Calculated properties

orthorhombic KCu2NbSe4 [Ama2] by r²SCAN => unit cell volume (32 atoms) 836.5 Å³
triclinic CH7N5O3 [P-1] by r2SCAN+rVV10 => unit cell volume 268.8 Å³, number of atoms in the cell 32, volume per atom 8.400 Å³
trigonal Li2Cu5S5 [P3m1] by r²SCAN => volume of the unit cell 381.1 Å³, number of atoms in the cell 24
cubic Ba2SrSeO6 [Fm-3m] by LDA => unit cell volume (Z = 4) 561.3 Å³
cubic Ni3AgN [Pm-3m] by r²SCAN => unit-cell volume (5 atoms) 54.55 Å³
tetragonal Sm4SbSe3 [I4/mmm] by PBEsol => conventional cell volume 445.3 Å³, number of atoms in the cell 16, volume per atom 27.83 Å³
triclinic Pb3Y4O12 [P-1] by r²SCAN => volume of the unit cell (19 atoms) 265.2 Å³, volume per atom 13.96 Å³
La2AuCu [Pm] by LDA => cell volume V 98.38 Å³, number of atoms in the cell 4
Sb4O5Br2 [P21/c] by rev-vdW-DF2 => unit cell volume (Z = 2) 464.6 Å³
Pb2NbTiO6 [P4mm] by MACE-MPA-0 (machine-learned potential) => volume of the conventional unit cell (10 atoms) 138.1 Å³
orthorhombic Ca3O2 [Cmcm] by r²SCAN => conventional cell volume (160 atoms) 3170 Å³
CrSeI [P42/mmc] by r2SCAN+rVV10 => conventional cell volume 312.1 Å³, number of atoms in the cell 12, volume per atom 26.01 Å³